{"compound": "Ru6PtNi2", "space_group": "P-3m1", "method": "r²SCAN+SOC", "conventional cell volume (Z = 1) [Å³]": 119.0}
{"compound": "InBaP", "space_group": "P4/nmm", "method": "r²SCAN+SOC", "unit cell volume [Å³]": 200.1, "number of atoms in the cell": 6}
{"compound": "CoLaSb", "space_group": "I41md", "method": "LDA", "unit cell volume (12 atoms) [Å³]": 268.6}
{"compound": "C5N4", "space_group": "R3c", "method": "PBEsol+D3(BJ)", "conventional cell volume (hexagonal axes, 54 atoms) [Å³]": 730.0}
{"compound": "PtFrH", "space_group": "Cmcm", "method": "optB88-vdW", "cell volume V [Å³]": 324.0, "number of formula units Z": 4}
{"compound": "InGaAl8As4Sb6", "space_group": "Pm", "method": "WC", "volume of the conventional unit cell [Å³]": 539.4, "number of formula units Z": 1, "volume per atom [Å³]": 26.97}
{"compound": "Hf3SiO", "space_group": "Cmcm", "method": "r²SCAN", "volume of the unit cell (Z = 4) [Å³]": 314.0}
{"compound": "MoCa3O5", "space_group": "P21/c", "method": "r²SCAN", "conventional cell volume [Å³]": 467.6, "number of atoms in the cell": 36}
{"compound": "Ti3Nb2Cr2", "space_group": "C2/m", "method": "HSE06", "cell volume [Å³]": 216.8, "number of atoms in the cell": 14}
{"compound": "V2CaO5", "space_group": "Pmmn", "method": "GGA-PBEsol", "conventional cell volume [Å³]": 195.7, "number of atoms in the cell": 16, "volume per atom [Å³]": 12.23}
{"compound": "Li6ZnGa2", "space_group": "C2/m", "method": "PET-OMat-S (machine-learned potential)", "cell volume V (Z = 2) [Å³]": 317.9}
{"compound": "PbP", "space_group": "C2/m", "method": "rVV10", "volume of the unit cell (Z = 12) [Å³]": 654.1}
{"compound": "ZnScInO4", "space_group": "Imma", "method": "r²SCAN", "cell volume V [Å³]": 344.1, "number of formula units Z": 4, "volume per atom [Å³]": 12.29}
{"compound": "CaZn4SeTe4", "space_group": "Imm2", "method": "GGA-PBEsol", "cell volume [Å³]": 583.9, "number of formula units Z": 2, "volume per atom [Å³]": 29.20}
{"compound": "BiAsSTe2", "space_group": "R3m", "method": "MACE-MPA-0+D3(BJ) (machine-learned potential)", "unit cell volume (hexagonal axes) [Å³]": 431.5, "number of formula units Z": 3}
{"compound": "MnGdSi", "space_group": "P4/nmm", "method": "r²SCAN", "volume of the unit cell (6 atoms) [Å³]": 118.4}
{"compound": "PtAg3", "space_group": "I4/mmm", "method": "BLYP", "unit-cell volume (Z = 2) [Å³]": 147.6}
{"compound": "SrHg2In2", "space_group": "I4/mmm", "method": "HSE06", "unit cell volume [Å³]": 274.1, "number of atoms in the cell": 10}
{"compound": "NaH6B", "space_group": "Fdd2", "method": "HSE06", "unit cell volume (Z = 8) [Å³]": 691.8}
{"compound": "MgRb6O4", "space_group": "P63mc", "method": "r²SCAN", "unit cell volume (22 atoms) [Å³]": 472.3}
{"compound": "Al4PtGe", "space_group": "P4/mmm", "method": "BEEF-vdW", "volume of the conventional unit cell (6 atoms) [Å³]": 109.6}
{"compound": "ZnP2O6N2H6", "space_group": "P-3", "method": "r²SCAN+D4", "unit-cell volume (Z = 1) [Å³]": 146.7, "volume per atom [Å³]": 8.630}
{"compound": "calcium dioxide", "space_group": "Cmcm", "method": "LDA+SOC", "volume of the conventional unit cell (Z = 4) [Å³]": 157.7}
{"compound": "Si5C3Ge2", "space_group": "Cm", "method": "GGA-PBE", "volume of the unit cell [Å³]": 280.9, "number of atoms in the cell": 20}
{"compound": "SnGe3", "space_group": "Pmn21", "method": "GFN1-xTB (tight binding)", "volume of the unit cell [Å³]": 208.3, "number of atoms in the cell": 8}
{"compound": "ordered GaAs0.5Sb0.5", "space_group": "P3m1", "method": "PET-OMat-S (machine-learned potential)", "unit-cell volume [Å³]": 107.7, "number of atoms in the cell": 4}
{"compound": "tribarium diarsenide", "space_group": "P-3m1", "method": "GGA-PBEsol", "unit cell volume (Z = 1) [Å³]": 181.6}
{"compound": "Ni2PtCo5", "space_group": "I4/mmm", "method": "GGA-PBEsol", "unit cell volume (16 atoms) [Å³]": 177.9}
{"compound": "copper(I) tetracyanoborate", "space_group": "P-43m", "method": "rev-vdW-DF2", "cell volume (Z = 1) [Å³]": 157.6, "volume per atom [Å³]": 15.76}
{"compound": "Hf3InC2", "space_group": "P63/mmc", "method": "r²SCAN", "unit cell volume (Z = 2) [Å³]": 190.7}
{"compound": "Nb2BiLaO8", "space_group": "C2", "method": "r²SCAN+rVV10", "unit cell volume (Z = 2) [Å³]": 321.1, "volume per atom [Å³]": 13.38}
{"compound": "Zn3BeTe4", "space_group": "P-43m", "method": "HSEsol", "cell volume V [Å³]": 210.9, "number of formula units Z": 1}